First-principles data

spinel Mg₂GeO₄ was studied in r²SCAN with the gap of HSE06, with independent particles, where its maximum principal index of refraction at λ = 532 nm equals 1.76.